DFT results

## SrMn3Ge2 (P63/mmc)
DFT (r2SCAN) results
resistivity times mean free path along worst axis: 28.6 ×10⁻¹⁶ Ω m²
spin polarisation of current: 58 %

## BaCaSn2O6 (Imm2)
DFT (r2SCAN) results
remark: doubtful
hole mass (harmonic mean over directions): 2.084 m_e

## Sr2PdGe3 (Fmmm)
DFT (r2SCAN) results
interband ε2 (3 eV): 11
interband ε2 (5 eV): 6.1

## Sr2ScIn3O8 (Cm)
DFT (r2SCAN) results
static dielectric constant: 18

## CoMnO4 (P2/m)
r2SCAN+U+rVV10 results
energy above hull: 146 meV/atom
density: 4.82 g/cm³

## La3Pt2Sn4 (C2/m)
DFT (r2SCAN) results
resistivity times mean free path along worst axis: 45.6 ×10⁻¹⁶ Ω m²

## Na3IrH6 (Pnma)
DFT (r2SCAN) results
highest polar longitudinal frequency: 2142 cm-1

## KNb4O5F (P4/mmm)
DFT (r2SCAN) results
electrons per atom (filled shells, F 2p): 5.6
band centre from the Fermi level (filled shells, F 2p): -7.20 eV